Computed values

Within r2SCAN, AlCuPd₆ [P4/mmm, tetragonal] is found to have a real dielectric function ε_1(633 nm) of -11 and an ε_2 at 633 nm of 19. Within HISS+SOC, In3GaSeS3 [Pm] is found to have a lowest optical-branch frequency at the BZ center (negative for an imaginary mode) of 46.69 cm⁻¹. Within r2SCAN, Cu₁₅Zn [P4/mmm, tetragonal] is found to have an abs. cross section per particle volume (small sphere in water, 400–700 nm) of 28 μm²/μm³ and an abs. cross section per particle volume (small sphere in water, 700–1350 nm) of 0.91 μm²/μm³. Within r2SCAN, an Ag₂CaMg₂Sn₂(011̄2) slab [R3̄m, rhombohedral] (Ag-terminated, with Mg beneath) is found to have a work function Φ of 3.99 eV.